DFT results

compound; space group; system; method; remark; formation energy [eV atom⁻¹]; expt.
chalcopyrite copper aluminum disulfide; I-42d; -; r2SCAN; -; -0.98; -
LaIr4Hg; F-43m; non-spin-polarized; r2SCAN; -; -0.21; -
Zn2AuGaTe4; I-42m; -; r2SCAN+rVV10; -; -0.37; -
KCaBiBr6; P-31c; -; r2SCAN+rVV10; -; -1.58; -
Sc3Si; P63/mmc; -; PBEsol; -; -0.44; -
SrGe2Br6; C2/m; -; PET-MAD-S 1.6 (machine-learned potential); doubtful: it includes the strain energy of another functional's geometry; -1.28; -
monoclinic violet tungsten oxide; -; -; BEEF-vdW; -; -2.12; formation enthalpy -13800 kJ/mol, or -2.13 eV/atom (monoclinic)
Mg2ZrMoN4; P2/m; -; SevenNet-0 (machine-learned potential); -; -0.98; -